Calculated properties

* amorphous Al–Ta–Si–O (19.8 at.% Al, 11.8 at.% Ta, 3.1 at.% Si and 65.3 at.% O): r2SCAN+rVV10 (remark: a learned potential made the glass) density 5.111 g/cm³, Young's modulus 115.484 GPa, mean coordination of the cations 4.871, mean bond length 1.858 Å, formation energy -3.095 eV/atom
* RbAlGeO4 [Pna21]: r²SCAN density 3.65 g/cm³, energy above competing phases -24 meV/atom, cohesive energy 5.27 eV/atom